First-principles data

r²SCAN predicts that IrRuCo2Sc2 (C2/m, no. 12) has a mean density of states in a window of roughly ±0.4 eV centred on E_F of 0.758 states/eV per atom, a spin polarisation in the vicinity of the Fermi level of -22.14 %, a maximum zone-centre phonon frequency ω_max of the modelled cell of 325.1 cm-1 and a maximum site-projected spin moment of 1.838 Bohr magnetons. LDA gives OsCoBa2O6 (I4/mmm, no. 139) (remark: not the ground state) a mean density of states in a window of roughly ±0.4 eV centred on E_F of 0.690 states/eV per atom, a spin polarisation in the vicinity of the Fermi level of 3.51 % and a maximum site-projected spin moment of 2.516 Bohr magnetons. r²SCAN gives Pd substituting for Pt in Pt2CuAl3 (P-4m2) (1 in 8) a mean density of states in a window of roughly ±0.4 eV centred on E_F of 0.375 states/eV per atom. rSCAN gives Ta2TiSiC4 (P3m1) (P3m1 order with 30% unlike pairs) a mean density of states in a window of roughly ±0.4 eV centred on E_F of 0.334 states/eV per atom. GGA-PBEsol gives Mo4CrNb (P2/m, no. 10) a mean density of states in a window of roughly ±0.4 eV centred on E_F of 0.621 states/eV per atom, a Voigt–Reuss–Hill shear modulus of 113.4 GPa, an aggregate Young's modulus Y (VRH) of 296.5 GPa, a ν_H of 0.308, a longitudinal wave velocity of the polycrystalline aggregate of 6.470 km/s and a transverse wave speed c_T in a polycrystalline solid of 3.409 km/s. r²SCAN predicts that neutral antisite In on the Zr sublattice in InAu3Zr4 (P4/mmm, no. 123) (supercell of 32 atoms) has a mean density of states in a window of roughly ±0.4 eV centred on E_F of 0.871 states/eV per atom. HSE12s+SOC gives BiBa4O6 (R-3c, no. 167) a mean density of states in a window of roughly ±0.4 eV centred on E_F of 0.229 states/eV per atom. HSE predicts that Cu3PtLa2 (Pmm2, no. 25) has a mean density of states in a window of roughly ±0.4 eV centred on E_F of 0.524 states/eV per atom. vdW-DF-cx predicts that PdPtRhCr (P4mm, no. 99) has a mean density of states in a window of roughly ±0.4 eV centred on E_F of 1.032 states/eV per atom and a maximum site-projected spin moment of 2.090 Bohr magnetons. LDA gives neutral antisite Sr on the Ba sublattice in Au6SrBa2 (P-31m, no. 162) (supercell of 27 atoms) (remark: doubtful: the average over energy may be far from the value at the Fermi level itself, and can even change the other way) a mean density of states in a window of roughly ±0.4 eV centred on E_F of 0.338 states/eV per atom. LAK gives YLu (P-3m1) (4 + 4 superlattice) a mean density of states in a window of roughly ±0.4 eV centred on E_F of 1.527 states/eV per atom. r2SCAN+D3(BJ)-ATM predicts that S replacing P in Pt2BaP (I41/amd, no. 141) (1 of 8 replaced) has a mean density of states in a window of roughly ±0.4 eV centred on E_F of 0.277 states/eV per atom.